Computed values

## TiTaPd4 (space group P4/mmm)
r2SCAN meta-GGA results
states at the Fermi level per eV per atom of its element (Ti 3d): 0.52
states at the Fermi level per eV per atom of its element (Ta 5d): 0.47
states at the Fermi level per eV per atom of its element (Pd 4d): 0.092

## monoclinic Co3FePt (space group P2_1/m)
r2SCAN meta-GGA results
states at the Fermi level per eV per atom of its element (Fe 3d): 0.47
states at the Fermi level per eV per atom of its element (Co 3d): 0.69
states at the Fermi level per eV per atom of its element (Pt 5d): 0.33

## orthorhombic PdSiV (space group Pnma)
r2SCAN meta-GGA results
states at the Fermi level per eV per atom of its element (V 3d): 0.19
states at the Fermi level per eV per atom of its element (Pd 4d): 0.042
states at the Fermi level per eV per atom of its element (Si 3p): 0.040

## orthorhombic CrV5 (space group Cmmm)
r2SCAN meta-GGA results
states at the Fermi level per eV per atom of its element (V 3d): 1.14
states at the Fermi level per eV per atom of its element (Cr 3d): 0.84

## triclinic Cr2Ir2Ni5 (space group P-1)
r2SCAN meta-GGA results
states at the Fermi level per eV per atom of its element (Cr 3d): 0.79
states at the Fermi level per eV per atom of its element (Ni 3d): 0.95
states at the Fermi level per eV per atom of its element (Ir 5d): 0.98

## LaMg4Pd (space group Pmma)
r2SCAN meta-GGA results
states at the Fermi level per eV per atom of its element (La 5d): 1.89
states at the Fermi level per eV per atom of its element (La 4f): 0.14
states at the Fermi level per eV per atom of its element (Pd 4d): 0.13

## tetragonal CuLa2Pd3Zn4 (space group P-4m2)
r2SCAN meta-GGA results
states at the Fermi level per eV per atom of its element (La 5d): 1.08
states at the Fermi level per eV per atom of its element (La 4f): 0.11
states at the Fermi level per eV per atom of its element (Pd 4d): 0.17
states at the Fermi level per eV per atom of its element (Cu 3d): 0.083
states at the Fermi level per eV per atom of its element (Zn 3d): 0.008

## orthorhombic AuGe2P4Si (space group Fmm2)
r2SCAN meta-GGA results
states at the Fermi level per eV per atom of its element (Au 5d): 0.052
states at the Fermi level per eV per atom of its element (Ge 4s): 0.12
states at the Fermi level per eV per atom of its element (Ge 4p): 0.15
states at the Fermi level per eV per atom of its element (Si 3p): 0.052
states at the Fermi level per eV per atom of its element (P 3p): 0.13

## YMg14Sn (space group Amm2)
r2SCAN meta-GGA results
states at the Fermi level per eV per atom of its element (Y 4d): 1.15
states at the Fermi level per eV per atom of its element (Sn 5s): 0.042
states at the Fermi level per eV per atom of its element (Sn 5p): 0.33

## tetragonal As2BaTa2 (space group I4/mmm)
r2SCAN meta-GGA results
states at the Fermi level per eV per atom of its element (Ba 5d): 0.15
states at the Fermi level per eV per atom of its element (Ta 5d): 0.73
states at the Fermi level per eV per atom of its element (As 4s): 0.016
states at the Fermi level per eV per atom of its element (As 4p): 0.18

## monoclinic BiMg8Sn2 (space group C2/m)
r2SCAN meta-GGA results
states at the Fermi level per eV per atom of its element (Sn 5s): 0.030
states at the Fermi level per eV per atom of its element (Sn 5p): 0.27
states at the Fermi level per eV per atom of its element (Bi 6s): 0.020
states at the Fermi level per eV per atom of its element (Bi 6p): 0.24

## La5Rh2Ge5 (space group C2/m)
r2SCAN meta-GGA results
states at the Fermi level per eV per atom of its element (La 5d): 0.47
states at the Fermi level per eV per atom of its element (La 4f): 0.067
states at the Fermi level per eV per atom of its element (Rh 4d): 0.42
states at the Fermi level per eV per atom of its element (Ge 4s): 0.017
states at the Fermi level per eV per atom of its element (Ge 4p): 0.37

## Ca3NiZn (space group C2/m)
r2SCAN meta-GGA results
states at the Fermi level per eV per atom of its element (Ca 3d): 0.53
states at the Fermi level per eV per atom of its element (Ni 3d): 0.36
states at the Fermi level per eV per atom of its element (Zn 3d): 0.007

## TiRu6Si5 (space group Cmmm)
r2SCAN meta-GGA results
states at the Fermi level per eV per atom of its element (Ti 3d): 0.19
states at the Fermi level per eV per atom of its element (Ru 4d): 0.072
states at the Fermi level per eV per atom of its element (Si 3p): 0.038

## Nb2Ni3Si Laves phase
r2SCAN meta-GGA results
states at the Fermi level per eV per atom of its element (Nb 4d): 0.82
states at the Fermi level per eV per atom of its element (Ni 3d): 0.41
states at the Fermi level per eV per atom of its element (Si 3p): 0.19

## V5W5Si6 (space group Cm)
r2SCAN meta-GGA results
states at the Fermi level per eV per atom of its element (V 3d): 1.14
states at the Fermi level per eV per atom of its element (W 5d): 0.64
states at the Fermi level per eV per atom of its element (Si 3p): 0.093